AuIrZr₄ in P4/mmm, no. 123 by r2SCAN -> CIELAB lightness L* 81, CIE a* -1, CIELAB b* 1, chroma (C*_ab) 1
AgRhRu₂ in Pmmm, no. 47 by optB88-vdW -> ΔE_f 0.38 eV/atom
PrLiGe in P6̄2m, no. 189, holes in the valence band by r2SCAN + spin-orbit coupling (remark: The undoped crystal's own electrons and holes change the coefficient by 10 μV/K or more up to 10²⁰ per cm³ at 300 K, up to 10²⁰ at 600 K and up to 10²¹ at 900 K, and the second set's often at heavier doping and lower temperature too. Those values, of which some even have their sign reversed, hang on the overlap, and on giving electrons and holes the same relaxation time. r2SCAN can close a real gap. In the DFT code and without spin-orbit coupling, HSE06 gives these bands no gap) -> maximum power factor divided by relaxation time at room temperature 14 ×10¹⁰ W/(m K² s), maximum power factor divided by relaxation time at 600 K 35 ×10¹⁰ W/(m K² s), maximum power factor divided by relaxation time at 900 K 47 ×10¹⁰ W/(m K² s)
Fe₃CaNa₄P₄O₁₆ in P1̄, no. 2 by a learned potential, harmonic, on a structure that the potential relaxed and DFT didn't -> lowest Γ-point optical phonon frequency from a machine-learned potential (negative if imaginary) 69 cm⁻¹, ML-potential frequency of the top Gamma-point phonon excluding the LO shift 1143 cm⁻¹, lowest cell-doubling zone-boundary phonon frequency (MLIP, imaginary modes shown as negative) -29 cm⁻¹, imaginary soft-mode frequency from an ML potential (most negative value, 0 if none) -29 cm⁻¹, highest phonon frequency from a machine-learned interatomic potential 1165 cm⁻¹
a-Sb₃₃Te₆₇ (at.%) by r2SCAN with HSE06's shift (remark: a learned potential made the glass) -> n (λ = 1550 nm) 4.986
Al₆Ag₆Ca in Immm, no. 71 by r2SCAN -> cell volume per atom 17.6 Å3/atom
AlGaAu in P4₂/mmc, no. 131 by r2SCAN -> V_zz at the Ga nucleus 2.16 ×10²¹ V/m², Ga quadrupolar asymmetry parameter η_Q 0.00, Ga NQCC (absolute value) 8.94 MHz, highest pure quadrupole resonance frequency of gallium 4.47 MHz, V_zz at the Al nucleus -0.68 ×10²¹ V/m², Al quadrupolar asymmetry parameter η_Q 0.00
RuLa₆Ge₂ in P6̄2m, no. 189 by r2SCAN -> ħω_p (intraband, unscreened) 1.99 eV, lowest plasmon energy 11.32 eV, solar absorptance at zero transmittance 43 %, T_lum (film thickness 10 nm) 21 %, spectral width of the hyperbolic regime 0.00 eV, average interband ε₂ between 800 and 2500 nm 41